Formula  Symmetry  Case  Theory  Result  experiment
LuAlF6  Fm-3m, #225  -  r2SCAN meta-GGA  density 4.32 g/cm³; energy above competing phases 31 meV/atom; cohesive energy 5.75 eV/atom  -
P-Cu2WS4  -  -  r2SCAN+rVV10  density 4.85 g/cm³; energy above competing phases 46 meV/atom; cohesive energy 4.65 eV/atom  -
double perovskite La2MgRhO6  -  -  r2SCAN meta-GGA  density 6.76 g/cm³; energy above competing phases -34 meV/atom; cohesive energy 6.00 eV/atom  -
MgIn2Se4  R-3m, #166  -  DFT (PBE)  density 4.53 g/cm³; energy above competing phases -13 meV/atom; cohesive energy 3.13 eV/atom  -
shandite-type Pd3Pb2Se2  -  -  r2SCAN+rVV10  density 9.96 g/cm³; energy above competing phases 7 meV/atom; cohesive energy 4.02 eV/atom; states at Fermi level 0.41 per eV per atom  Pd3Pb2Se2 (phase not stated): density = 9.89 g/cm³ (directly measured, not X-ray)
Li2PoBr6  P-31m  -  r2SCAN+rVV10  density 4.63 g/cm³; energy above competing phases -27 meV/atom; cohesive energy 2.70 eV/atom  -
Ra2CrWO6  I4/mmm, #139  -  r2SCAN+U+rVV10  density 9.73 g/cm³  -
Ce2AuN2Br  P21/m  -  r2SCAN meta-GGA  density 8.33 g/cm³; cohesive energy 5.26 eV/atom  -
barberiite (NH4BF4)  -  -  r2SCAN meta-GGA  density 1.99 g/cm³; energy above competing phases -69 meV/atom; cohesive energy 4.27 eV/atom  density = 1.871 g/cm³ (orthorhombic, 288 K)
scheelite-type CaMoO4  -  -  r2SCAN meta-GGA  density 4.27 g/cm³; energy above competing phases -186 meV/atom; cohesive energy 5.93 eV/atom  density = 4255 kg/m³ (tetragonal 4/m, single crystal)
ordered ThBr0.5Cl1.5  P3m1, #156  -  r2SCAN+rVV10  density 6.74 g/cm³; cohesive energy 5.03 eV/atom  -
ordered FeSe0.5S1.5  Pc, #7  -  r2SCAN meta-GGA  density 5.72 g/cm³; energy above competing phases 42 meV/atom; cohesive energy 3.87 eV/atom  -
Mn2FeReO6  P21/c, #14  -  r2SCAN meta-GGA  density 7.13 g/cm³; energy above competing phases 98 meV/atom; cohesive energy 5.32 eV/atom; states at Fermi level 0.31 per eV per atom  -
KBaNbTcO6  F-43m, #216  -  r2SCAN meta-GGA  density 5.94 g/cm³; cohesive energy 5.86 eV/atom  -
ScOCl  Pmmn  -  rev-vdW-DF2  density 2.87 g/cm³; energy above competing phases 14 meV/atom  -
KNa2MnF6  P-3, #147  -  r2SCAN+U  density 3.12 g/cm³; energy above competing phases 83 meV/atom  -
CdSnSeCl2  Cmcm, #63  -  r2SCAN+rVV10  density 4.90 g/cm³; energy above competing phases 16 meV/atom; cohesive energy 3.06 eV/atom  -
Mg3Ti5C2O4  P3m1  -  r2SCAN meta-GGA  density 4.36 g/cm³; cohesive energy 5.93 eV/atom; states at Fermi level 0.18 per eV per atom  -
ordered Hf0.5Zr0.5Ge  Amm2, #38  -  r2SCAN meta-GGA  density 9.35 g/cm³; energy above competing phases 32 meV/atom; cohesive energy 5.74 eV/atom; states at Fermi level 0.30 per eV per atom  -
LaOI  P4/nmm, #129  -  rev-vdW-DF2  density 5.95 g/cm³; energy above competing phases -170 meV/atom  -
VO  C2/m, #12  -  r2SCAN+U  density 5.53 g/cm³  VO (Fm-3m): density = 5.758 g/cm³
ordered Hf0.5Zr0.5C  P4/nmm, #129  2/2 SL  DFT (PBEsol)  density 9.777 g/cm³; mean distance to the nearest neighbour 2.305 Å; lattice constant a 3.279 Å; lattice constant c 9.278 Å; mean distance from Zr to its 6 nearest neighbours 2.325 Å; mean distance from Hf to its 6 nearest neighbours 2.314 Å  -
EuGaSnH  P3m1  -  r2SCAN meta-GGA  density 6.77 g/cm³; energy above competing phases 4 meV/atom; cohesive energy 3.21 eV/atom; states at Fermi level 0.02 per eV per atom  -
YPdAu4  R3m, #160  -  r2SCAN meta-GGA  density 14.37 g/cm³; cohesive energy 4.21 eV/atom; states at Fermi level 0.48 per eV per atom  -